We ran r²SCAN on AuO (P21/c) and found that its stiffness coefficient c44 is 25.4 GPa, its stiffness coefficient c55 is 33.2 GPa, its stiffness coefficient c66 is 57.6 GPa, its stiffness coefficient c15 is 2.4 GPa, its stiffness coefficient c25 is 1.0 GPa and its stiffness coefficient c35 is -14.7 GPa. When Pd2InAl (P4/mmm) is calculated with r²SCAN, the unscreened plasma energy of the conduction electrons is 7.51 eV, the minimum unscreened plasma energy over polarizations is 6.86 eV, the energy of the lowest plasmon mode is 14.54 eV, the localized surface plasmon resonance quality factor −ε1/ε2 at 633 nm is 0.25, the solar absorptivity of the opaque material is 32 % and the visible transmittance T_vis at a film thickness of 10 nm is 39 %. We ran r²SCAN on Zn₁₀Cu₂Ca (#69) and found that its real part of the dielectric function at 633 nm is -16 and its absorptive part ε2 of the complex permittivity for 633 nm light is 22. We ran PBEsol on TlInH₆ (#225) and found that its calculated energy band gap is 0.00 eV.